{"formula": "Zn2GeSiP4", "sg": "I-4", "case": "electrons", "xc": "HSE06+SOC", "(S²σ/τ)_max at T = 300 K subject to abs(S) ≥ 100 μV/K [×10¹⁰ W/(m K² s)]": 5.2, "(S²σ/τ)_max at T = 600 K subject to abs(S) ≥ 100 μV/K [×10¹⁰ W/(m K² s)]": 29}